Calculations on orthorhombic ScMgRh in Pnma with DFT-r2SCAN yield a L* (CIELAB colour) of 80, a colour parameter a* of 1, a b* of 5 and a C* of 5. Calculations on cubic Pd₃Sn₇ in Im3̄m with rev-vdW-DF2 (remark: doubtful: it includes the strain energy of another functional's geometry) yield a formation energy from the elements of -0.27 eV/atom.